Simulation summary

When Tl2PbSnS4 (I-42m) is calculated with r²SCAN+rVV10, the conventional cell volume (Z = 2) is 425.6 Å³ and the volume per atom is 26.60 Å³.